AgAuCuTaTe4 (P222) was studied in PBEsol, where its conventional cell volume (Z = 1) equals 228.5 Å³. Within r2SCAN+rVV10, ZnRuF7 (Imma) is found to have a conventional cell volume of 508.7 Å³ and a number of formula units Z of 4. intermetallic Ba4Zn (I4/m) was studied in HSE06, where its conventional cell volume (10 atoms) equals 525.2 Å³ and its volume per atom equals 52.52 Å³. Within r2SCAN, intermetallic Pd5Sn7 (C2) is found to have a conventional cell volume (Z = 2) of 512.6 Å³.